Au1 Rh3 Y4 [P4/mmm] | r2SCAN meta-GGA | reflectance (450 nm) 37 % | reflectance (550 nm) 43 % | reflectance (633 nm) 52 % | reflectance (650 nm) 55 %
PdAl2 [I4/mmm] | r2SCAN meta-GGA | reflectance (450 nm) 56 % | reflectance (550 nm) 51 % | reflectance (633 nm) 56 % | reflectance (650 nm) 58 %
Ga3 In1 Ir4 Sr2 [P-4m2] | r2SCAN meta-GGA | reflectance (450 nm) 55 % | reflectance (550 nm) 60 % | reflectance (633 nm) 60 % | reflectance (650 nm) 60 %
SrMg2AuGe [I4mm] | r2SCAN meta-GGA | reflectance (450 nm) 58 % | reflectance (550 nm) 55 % | reflectance (633 nm) 49 % | reflectance (650 nm) 48 %
Sr2Ni3AuSb4 [P-4m2] | r2SCAN meta-GGA | reflectance (450 nm) 37 % | reflectance (550 nm) 36 % | reflectance (633 nm) 41 % | reflectance (650 nm) 44 %
rock-salt cadmium telluride [Fm-3m] | r²SCAN+rVV10 | reflectance (450 nm) 46 % | reflectance (550 nm) 42 % | reflectance (633 nm) 38 % | reflectance (650 nm) 37 %
A-site-ordered perovskite AgCu3V4O12 | r2SCAN meta-GGA | reflectance (450 nm) 28 % | reflectance (550 nm) 30 % | reflectance (633 nm) 34 % | reflectance (650 nm) 34 %
Ta2Ni3Zn [P63/mmc] | r2SCAN meta-GGA | reflectance (450 nm) 59 % | reflectance (550 nm) 62 % | reflectance (633 nm) 60 % | reflectance (650 nm) 60 %
Ca1 In1 Mg1 [I4/mmm] | r2SCAN meta-GGA | reflectance (450 nm) 59 % | reflectance (550 nm) 62 % | reflectance (633 nm) 57 % | reflectance (650 nm) 59 %
Br1 Ca2 Ni1 O3 [P4/nmm] | r²SCAN+U+rVV10 | reflectance (450 nm) 15 % | reflectance (550 nm) 11 % | reflectance (633 nm) 10 % | reflectance (650 nm) 10 %
Sc2Fe3Pt [P63/mmc] | r2SCAN meta-GGA | reflectance (450 nm) 48 % | reflectance (550 nm) 51 % | reflectance (633 nm) 60 % | reflectance (650 nm) 61 %
Ag1 Au4 Hf1 [C2/m] | r2SCAN meta-GGA | reflectance (450 nm) 48 % | reflectance (550 nm) 43 % | reflectance (633 nm) 42 % | reflectance (650 nm) 42 %